DFT results

Task: estimate the r2SCAN result for the (0001) surface plane of DyNiP in P6₃/mmc (a half-occupied layer of Dy termination above Ni).
Answer: outer atoms move out from slab middle (Dy) -0.35 Å

Q: What does r2SCAN give for MgPd₈Zn₂ in C2/m?
A: The reflectance (450 nm) is 56 %, the reflectance (550 nm) is 61 %, the reflectance (633 nm) is 63 % and the reflectance (650 nm) is 64 %.